compound & method & remark & Schottky barrier height for electrons [eV] & Schottky barrier height for holes [eV] \\
\hline
Fm-3m Yb(100) on P21/m HfS3(001) & r2SCAN+rVV10 with HSE06 band edges & this method failed a lab check: a barrier's change between two metals on one substrate & 0.07 & 1.87 \\